aluminate sodalite WAl6Ca4O16 (I-43m, #217)
functional: DFT-PBEsol
cell volume (Z = 2): 821.9 Å³

Ga5SeS4 (Immm)
functional: DFT (r2SCAN)
cell volume: 366.8 Å³
number of atoms in the cell: 20
volume per atom: 18.34 Å³

monoclinic Cu2SiS3 (Cc, #9)
functional: DFT (LDA)
cell volume (24 atoms): 400.1 Å³
volume per atom: 16.67 Å³

Ti5Rh4Pt intermetallic (P4/mmm, #123)
functional: DFT (r2SCAN)
cell volume (Z = 1): 149.2 Å³
volume per atom: 14.92 Å³

ZrHf2CN2 (P3m1, #156)
functional: PET-OMat-S (machine-learned potential)
cell volume (Z = 1): 72.94 Å³

titanium iron oxide TiFeO4 (C222, #21)
functional: DFT-PBEsol
cell volume (12 atoms): 129.2 Å³

barium gadolinium molybdenum oxide BaGdMoO4 (Cmcm, #63)
functional: DFT (r2SCAN)
cell volume (Z = 4): 407.1 Å³
volume per atom: 14.54 Å³

ZrZnSe2S (P-3m1, #164)
functional: DFT (r2SCAN)
cell volume: 247.4 Å³
number of atoms in the cell: 10
volume per atom: 24.74 Å³

BaPaTaO6 (P-6c2)
functional: DFT (r2SCAN)
cell volume: 310.1 Å³
number of formula units Z: 2
volume per atom: 17.23 Å³

potassium copper cadmium sulfide KCuCdS2 (I-4m2, #119)
functional: DFT (r2SCAN)
cell volume (Z = 2): 223.0 Å³

tin hafnium tantalum sulfide SnHfTa2S8 (P2/m, #10)
functional: r2SCAN+D3(BJ)
cell volume: 256.2 Å³
number of atoms in the cell: 12

Ca2MgPd3Ga4 (P-4m2)
functional: DFT (r2SCAN)
cell volume: 193.5 Å³
number of formula units Z: 1

Zr3RhFe2Al3 (P-62m)
functional: DFT (r2SCAN)
cell volume: 145.1 Å³
number of formula units Z: 1
volume per atom: 16.12 Å³

In2K2Si3GeO12 (P1, #1)
functional: hybrid DFT (HSE06)
cell volume: 253.1 Å³
number of formula units Z: 1

barium zinc oxide Ba3ZnO (Cmcm, #63)
functional: DFT (r2SCAN)
cell volume (Z = 4): 652.4 Å³
volume per atom: 32.62 Å³

WMoCGe (P3m1)
functional: DFT (LDA)
cell volume: 49.99 Å³
number of formula units Z: 1

strontium calcium chloride Sr3CaCl8 (Pm-3m, #221)
functional: DFT (r2SCAN)
cell volume: 331.7 Å³
number of atoms in the cell: 12

Ba4TiNbSn2O12 (I4/mmm)
functional: MACE-MPA-0 (machine-learned potential)
cell volume: 572.0 Å³
number of formula units Z: 2

cadmium zinc telluride Cd3ZnTe4 (P3m1, #156)
functional: HISS
cell volume: 265.6 Å³
number of atoms in the cell: 8
volume per atom: 33.20 Å³

Al2GaPAs2 (I-4m2, #119)
functional: DFT (r2SCAN)
cell volume (12 atoms): 264.0 Å³

MgCd2Se2Te (Cm)
functional: PET-OMAD-S (machine-learned potential)
cell volume: 355.7 Å³
number of atoms in the cell: 12

strontium mercury phosphide Sr3Hg2P4 (C2/m, #12)
functional: DFT (LDA)
cell volume (Z = 2): 414.6 Å³

Th7Co3 intermetallic (P6_3mc, #186)
functional: DFT-PBE
cell volume (20 atoms): 509.4 Å³

Ba3P3O10Cl (Pca21)
functional: BEEF-vdW
cell volume (Z = 4): 1193 Å³

KTl2PuBr6 (P21/c)
functional: r2SCAN+U
cell volume (Z = 2): 741.0 Å³

CoAg2Al (P3m1)
functional: DFT (LDA)
cell volume: 56.94 Å³
number of atoms in the cell: 4

barium tin copper selenide BaSnCuSe3 (P2_1/m, #11)
functional: DFT-PBEsol
cell volume (Z = 2): 314.0 Å³

indium aluminum gallium nitride In3Al2GaN6 (P31m, #157)
functional: PET-OMAD-S (machine-learned potential)
cell volume (Z = 1): 157.1 Å³

TiNbRh6In4 (Cmmm)
functional: DFT (r2SCAN)
cell volume (Z = 2): 390.0 Å³
volume per atom: 16.25 Å³

Mg2Sc2Li (I4/mmm)
functional: PET-OMat-S (machine-learned potential)
cell volume (Z = 2): 223.2 Å³

Au2MnZrSe4 (Fmm2)
functional: HISS
cell volume: 852.0 Å³
number of formula units Z: 4

ThGeTe (Imm2, #44)
functional: DFT (r2SCAN)
cell volume: 329.9 Å³
number of atoms in the cell: 12